According to r²SCAN+rVV10, NbTe2 (Fmm2) has a minimum Nb–Te interatomic distance of 2.81 Å.